DFT results

1. YCo2Zn9 in No. 141: r2SCAN principal EFG component Vzz at the Y site 0.18 ×10²¹ V/m², quadrupole asymmetry parameter for yttrium 0.00, principal EFG component Vzz at the Co site -6.16 ×10²¹ V/m², quadrupole asymmetry parameter for cobalt 0.68, Co NQCC (absolute value) 62.5 MHz, frequency of the uppermost Co NQR line 12.7 MHz
2. Ba4CdIn in No. 123: r2SCAN principal EFG component Vzz at the In site -5.43 ×10²¹ V/m², quadrupole asymmetry parameter for indium 0.00, In NQCC (absolute value) 101 MHz, frequency of the uppermost In NQR line 16.9 MHz